DFT results

Ta4Pd (Fmmm), on the lattice of Ta4Ni
functional: PBEsol
electronic density of states near the Fermi level (within about 0.2 eV): 1.020 states/eV per atom

A7 phosphorus, ε_[1-100] = -1%, uniaxial
functional: PBEsol+D3(BJ)
electronic density of states near the Fermi level (within about 0.2 eV): 0.195 states/eV per atom
mean Fermi speed: 6.353 10⁵ m/s

SrNiPb2 (Cmcm), at 4.5 GPa
functional: r2SCAN
electronic density of states near the Fermi level (within about 0.2 eV): 0.529 states/eV per atom

Pd5Sn2 (P4/mmm)
functional: WC
electronic density of states near the Fermi level (within about 0.2 eV): 0.179 states/eV per atom

Au3Sn2Sb (C2/c), (010) surface, 8.5 Å film
functional: PBEsol
electronic density of states near the Fermi level (within about 0.2 eV): 0.445 states/eV per atom

BaLaRu2O6 (P4/mmm)
functional: r2SCAN
electronic density of states near the Fermi level (within about 0.2 eV): 0.391 states/eV per atom
spin polarization ratio near the Fermi energy: -86.57 %
largest atomic spin magnetic moment: 1.130 μB

Ti2InC MAX phase
functional: r2SCAN+SOC
electronic density of states near the Fermi level (within about 0.2 eV): 0.293 states/eV per atom

LuGeSi (Cmcm)
functional: HSE06
electronic density of states near the Fermi level (within about 0.2 eV): 0.315 states/eV per atom
polycrystalline shear modulus in the Voigt-Reuss-Hill approximation: 58.83 GPa
E_Hill: 143.0 GPa
Poisson's ratio from the Hill-averaged bulk and shear moduli: 0.215
longitudinal sound velocity v_l (polycrystalline): 4.538 km s⁻¹
transverse sound velocity v_t of the polycrystalline aggregate: 2.734 km s⁻¹

Mn2Fe4Co (R3m)
functional: PBEsol
remark: doubtful
electronic density of states near the Fermi level (within about 0.2 eV): 1.521 states/eV per atom
spin polarization ratio near the Fermi energy: -5.32 %
largest atomic spin magnetic moment: 1.362 μB

rock-salt niobium carbide, (110) plane strained biaxially by +1.6%
functional: PBEsol
electronic density of states near the Fermi level (within about 0.2 eV): 0.369 states/eV per atom
mean Fermi speed: 7.944 10⁵ m/s
strain energy: 11.25 meV/atom
mean in-plane normal stress in the tension-positive convention: 10.09 GPa

MgLa3Mn (Pm-3m)
functional: r2SCAN-L
electronic density of states near the Fermi level (within about 0.2 eV): 1.330 states/eV per atom

CoPt2Cu (Pmmm)
functional: OFR2
electronic density of states near the Fermi level (within about 0.2 eV): 0.701 states/eV per atom
mean Fermi speed: 4.308 10⁵ m/s
spin polarization ratio near the Fermi energy: -43.38 %
largest atomic spin magnetic moment: 2.022 μB

FeNi6(10-11) surface (R-3), slab thickness = 8.2 Å
functional: HISS
electronic density of states near the Fermi level (within about 0.2 eV): 0.229 states/eV per atom
spin polarization ratio near the Fermi energy: -18.54 %
largest atomic spin magnetic moment: 3.315 μB

Ti3Nb2Cu (P4/mmm)
functional: PBEsol
electronic density of states near the Fermi level (within about 0.2 eV): 1.448 states/eV per atom
Drude ħω_p (rms average over x, y and z): 5.066 eV
basal-plane Drude plasma energy ħω_p: 5.812 eV
Drude ħω_p (c-axis component): 3.070 eV
⟨ρλ⟩ (orientational average): 6.576 10⁻¹⁶ Ω m²
basal-plane resistivity scaling figure of merit (ρ_0λ): 5.027 10⁻¹⁶ Ω m²

MgTiTa (P4/nmm)
functional: WC
electronic density of states near the Fermi level (within about 0.2 eV): 0.952 states/eV per atom

MgTi2C (R-3m)
functional: AM05
electronic density of states near the Fermi level (within about 0.2 eV): 0.552 states/eV per atom
mean Fermi speed: 2.568 10⁵ m/s